1. monoclinic In2 Li2 Se6 Si1 (space group Cc, No. 9): vdW-DF3-opt2 unit cell volume (44 atoms) 1105 Å³
2. trigonal Cl1 H2 I3 Sc1 Y1 (space group P3m1, No. 156): HSE06+D3 volume of the unit cell (16 atoms) 381.4 Å³
3. tetragonal Pb1 S6 Sn1 Ti2 (space group P4/mmm, No. 123): PET-OMAD-S (machine-learned potential) cell volume V (Z = 1) 206.7 Å³, volume per atom 20.67 Å³
4. rhombohedral C2 O3 Zr5 (space group R-3m, No. 166): GGA-PBEsol unit cell volume (hexagonal axes, 30 atoms) 365.8 Å³
5. monoclinic B4 C4 Cu1 Li3 (space group P2/m, No. 10): GGA-PBEsol conventional cell volume 92.67 Å³, number of formula units Z 1
6. monoclinic Nb1 Pt1 Sn2 Te8 (space group P2/m, No. 10): r²SCAN+D3(BJ) unit cell volume (Z = 1) 357.5 Å³
7. monoclinic Ag1 Se2 Y1 (space group P2/m, No. 10): GGA-PBEsol unit cell volume 200.7 Å³, number of formula units Z 2
8. Sillén-type BaBiO2Br: vdW-DF3-opt2 conventional cell volume 456.8 Å³, number of formula units Z 4